## Mn₂O₃ in C2/c, No. 15
r2SCAN+U results
unit-cell volume: 206.2 Å³
number of atoms in the cell: 20

## Ca2PdV2O8 in P-1
r2SCAN results
unit cell volume: 175.2 Å³
number of atoms in the cell: 13

## Pd₂AgSn₂ in P3̄m1, No. 164
r2SCAN results
cell volume (Z = 1): 98.33 Å³
volume per atom: 19.67 Å³

## Hf₂CuNi in Amm2, No. 38
r2SCAN results
volume of the conventional unit cell: 131.6 Å³
number of formula units Z: 2

## orthorhombic CrVO₄ in Cmcm, No. 63
r2SCAN+rVV10 results
volume of the unit cell: 270.7 Å³
number of formula units Z: 4
volume per atom: 11.28 Å³

## BiSbSe₃ in R3m, No. 160
PBE+D3 results
unit-cell volume (hexagonal axes): 422.1 Å³
number of atoms in the cell: 15

## K2LiGdCl6 in Fm-3m
PBE+U results
unit cell volume: 1139 Å³
number of atoms in the cell: 40
volume per atom: 28.47 Å³

## Au₄Si in Im3̄m, No. 229
r2SCAN results
volume of the conventional unit cell (10 atoms): 193.5 Å³

## YAu₂Tl in Fm3̄m, No. 225
LDA results
cell volume (Z = 4): 325.9 Å³
volume per atom: 20.37 Å³

## WSiN₂ in P3m1, No. 156
PBEsol results
volume of the unit cell: 41.27 Å³
number of formula units Z: 1
volume per atom: 10.32 Å³

## Sr₂PtTeO₆ in C2/m, No. 12
r2SCAN results
volume of the unit cell: 277.9 Å³
number of atoms in the cell: 20
volume per atom: 13.89 Å³

## NiCu₃ in Pmmn, No. 59
r2SCAN results
unit cell volume (Z = 2): 89.20 Å³

## GeSn5N8 in F-43m
PBEsol results
unit cell volume: 708.9 Å³
number of formula units Z: 4

## CuZn₃ in I4/mmm, No. 139
HSE03+SOC results
cell volume V (8 atoms): 110.5 Å³

## ordered In₀.₆Ga₀.₄N in R3m, No. 160
PET-OMAD-S (machine-learned potential) results
unit cell volume (hexagonal axes): 415.5 Å³
number of atoms in the cell: 30

## In₃NP₂ in P3m1, No. 156
r2SCAN results
unit cell volume: 265.7 Å³
number of formula units Z: 2

## U₃MnSb₅ in P6₃/mcm, No. 193
r2SCAN results
unit cell volume (Z = 2): 462.4 Å³

## otavite (CdCO₃)
LDA results
unit cell volume (hexagonal axes): 327.5 Å³
number of atoms in the cell: 30
volume per atom: 10.92 Å³

## BaEr₂ZnO₅ in Pnma, No. 62
revPBE+D3 results
conventional cell volume: 488.2 Å³
number of atoms in the cell: 36

## MgScIrRh in F4̄3m, No. 216
PBEsol results
conventional cell volume: 246.2 Å³
number of atoms in the cell: 16

## inverse spinel MgFe₂O₄ in Imma, No. 74
r2SCAN results
cell volume (Z = 4): 289.8 Å³

## Li₂Ti₂VN₅ in P2₁/c, No. 14
r2SCAN results
unit cell volume: 432.4 Å³
number of atoms in the cell: 40

## MgBe₃Te₄ in P4̄3m, No. 215
r2SCAN results
unit cell volume: 202.7 Å³
number of atoms in the cell: 8
volume per atom: 25.34 Å³

## RuAg in P4/mmm, No. 123
r2SCAN results
remark: doubtful
unit cell volume (2 atoms): 31.37 Å³